Calculated properties

When YLa3TeSe3At4 (Cm, No. 8) is calculated with optB86b-vdW (remark: doubtful: it includes the strain energy of another functional's geometry), the energy relative to the composition-weighted average of La4TeSe3At4 and Y4TeSe3At4 in their Cm forms is 11.16 meV per atom.